α-quartz silicon dioxide, vacancy–As complex (V_Si–As_Si) by HSE06 (remark: As_Si–v_Si(-1) has rearranged away from the named sites; the host may rearrange around As_Si–v_Si(-1)) -> E(0/−) - E_VBM 3.27 eV, E_CBM - E(0/−) 4.51 eV
CaLaMgAl2Si3O12(OH) (space group P21/m) by r2SCAN -> C11 250 GPa, C12 87.4 GPa, C13 69.9 GPa, C22 261 GPa, C23 75.3 GPa, C33 262 GPa
Fe3Rh3Ir2 (space group Pmmm) by r2SCAN -> average Bader charge of Fe 0.74 e, average Bader charge of Rh -0.28 e, average Bader charge of Ir -0.69 e
scheelite-type gadolinium vanadate by r2SCAN -> electric field gradient V_zz at Gd -7.80 ×10²¹ V/m², quadrupole asymmetry parameter for gadolinium 0.00, Gd quadrupolar coupling constant C_Q (absolute value) 239 MHz, frequency of the uppermost Gd NQR line 120 MHz, electric field gradient V_zz at V 4.64 ×10²¹ V/m², quadrupole asymmetry parameter for vanadium 0.00
BiTaO4 (space group C2/c) by r2SCAN -> electric field gradient V_zz at Bi 28.4 ×10²¹ V/m², quadrupole asymmetry parameter for bismuth 0.09, Bi quadrupolar coupling constant C_Q (absolute value) 290 MHz, frequency of the uppermost Bi NQR line 48.3 MHz, electric field gradient V_zz at Ta 17.0 ×10²¹ V/m², quadrupole asymmetry parameter for tantalum 0.10
Sc2MnGa3 (space group Fmmm) by r2SCAN -> slope of ln(magnetic moment) vs. ln(volume) 0.59, bulk modulus 85.5 GPa
V4GaC2Sb (space group P-6m2) by r2SCAN -> average interband dielectric loss factor ε″ over the 800–2500 nm band 47
NiBi2 (space group Pnma) by r2SCAN+rVV10 -> unscreened Drude ħω_p 4.00 eV, smallest principal value of unscreened ħω_p 3.03 eV, lowest plasmon excitation energy 15.63 eV, localised surface plasmon Q factor (−ε_1/ε_2) for 633 nm light 0.15, solar absorptivity of the opaque material 36 %, luminous transmittance of a 10 nm thick film 17 %
Al2Te5 (space group C2/m), Te vacancy, site 4i at 0.41 0 0.12 by r2SCAN+rVV10 with HSE06 band edges (remark: further charges may be stable) -> no-phonon line energy for hole trapping by the defect in charge state -1 0.88 eV, relaxation energy E_rel (hole capture, initial charge -1) 0.38 eV, mean phonon energy ħω for hole capture at q = -1 11 meV, S (Huang–Rhys, lower bound) for h⁺ capture at q = -1 36.0, ΔE_b (classical, nonradiative hole capture, q = -1) 0.16 eV, free-to-bound emission peak (radiative hole capture, initial q = -1) 0.50 eV
PbYInBr6 (space group P-31c) by r2SCAN shifted to the HSE06 gap with spin–orbit coupling -> long-wavelength refractive index 2.07, high-frequency dielectric constant ε_∞ 4.27, refractive index at 589 nm 2.18, long-wavelength birefringence 0.051, birefringence at 589 nm 0.059, Abbe no. 11
Sr7Hf(BO3)6 (space group R-3) by r2SCAN -> C15 3.5 GPa
HfFePt2 (space group I4/mmm) by r2SCAN -> plasma energy ħω_p 5.08 eV, rms electron group velocity at E_F 5.90 ×10⁵ m/s, electrical resistivity times electron MFP 12.3 ×10⁻¹⁶ Ω m², min. plasma freq. 4.49 eV, largest principal value of ω_p 6.09 eV, ρλ along the most favorable axis 9.29 ×10⁻¹⁶ Ω m²
proustite silver thioarsenite by HSE06 with spin–orbit coupling -> intrinsic Seebeck coefficient along the a axis at 900 K 113 uV/K, intrinsic c-axis thermopower at 900 K -378 uV/K
Ca2AgRuO6 (space group R3) by r2SCAN -> vibrational Helmholtz energy A_vib at 50 K 58 meV/atom, vibrational Helmholtz energy A_vib at 100 K 56 meV/atom, vibrational Helmholtz energy A_vib at 200 K 46 meV/atom, vibrational Helmholtz energy A_vib at 298 K 27 meV/atom, vibrational Helmholtz energy A_vib at 600 K -67 meV/atom, vibrational Helmholtz energy A_vib at 1000 K -248 meV/atom
KAlO2 (space group Fd-3m), (111) surface, atoms: as cut by HSE06, as a correction to r2SCAN+rVV10 -> surface HSE06-calculated ionization energy (IE) 6.24 eV, surface HSE06 electron affinity 1.65 eV
Y3Tl (space group Pm-3m) by HSE06 (remark: without LO-TO splitting) -> top zone-centre optical mode 169 1/cm
Lu2RuO6 (space group P2/c) by r2SCAN -> mass density 8.58 g/cm^3, signed distance to the hull of all other phases (positive above) 21 meV/atom, E_coh 6.13 eV per atom
TcAl4 (space group Cm) by r2SCAN -> interband part of Im ε(ω) at a photon energy of 0.5 eV 29, interband part of Im ε(ω) at a photon energy of 0.75 eV 22, interband part of Im ε(ω) at a photon energy of 1 eV 18, interband part of Im ε(ω) at a photon energy of 1.25 eV 17, interband part of Im ε(ω) at a photon energy of 1.5 eV 17, interband part of Im ε(ω) at a photon energy of 2 eV 19
Sr2FeSnO6 (space group Fm-3m) by r2SCAN+U -> magnetic moment per atom 0.40 Bohr magnetons per atom
Mg3AuZn8 (space group R3m) by r2SCAN -> C11 147 GPa, C12 62.4 GPa, C13 47.4 GPa, C33 159 GPa, C44 35.8 GPa, C14 -10.8 GPa
RbCa2PuCl8 (space group P2/m) by r2SCAN+U -> formation energy -2.51 eV per atom
LiHg3 (space group P63/mmc) by r2SCAN -> wavelength at the reflectance minimum 690 nm, reflectance at the dip minimum 70 %
Kr (space group Pm-3n) by ωB97X -> calculated bandgap 12.78 eV [experiment: Kr (solid): band gap = 11.6 eV (ionization to conduction band bottom)]
cubic yttrium(III) oxide, Zr–Hf complex (Zr_Y–Hf_Y) by HSE06 -> total magnetic moment in charge state +2 0 μ_B, total magnetic moment in charge state +1 1 μ_B, total magnetic moment in charge state 0 0 μ_B, total magnetic moment in charge state -1 1 μ_B